Calculated properties

* rhombohedral Mg₄HgS₅ (R3m): PBEsol unit cell volume (hexagonal axes) 693.4 Å³, number of formula units Z 3, volume per atom 23.11 Å³
* monoclinic Li₂PaGeSe₄ (P2/m): r2SCAN unit cell volume (Z = 1) 183.0 Å³
* orthorhombic K₂BeH₄ (Pnma): r2SCAN unit cell volume (Z = 4) 402.1 Å³, volume per atom 14.36 Å³
* trigonal B₃P₂As (P3m1): MACE-MPA-0 (machine-learned potential) unit cell volume (6 atoms) 74.24 Å³, volume per atom 12.37 Å³
* tetragonal Y₂NiRh₃Ge₄ (P-4m2): r2SCAN unit cell volume 170.9 Å³, number of formula units Z 1, volume per atom 17.09 Å³
* monoclinic K₃Ag₃Ta₂Se₈ (C2/c): r²SCAN+rVV10 unit cell volume 1891 Å³, number of atoms in the cell 64
* Eu11Zn6As12 (C2/m): r²SCAN+rVV10 unit cell volume (Z = 2) 1384 Å³, volume per atom 23.87 Å³
* orthorhombic La₅Sn₂Bi₂ (Cmce): r²SCAN+rVV10 unit cell volume 1218 Å³, number of formula units Z 4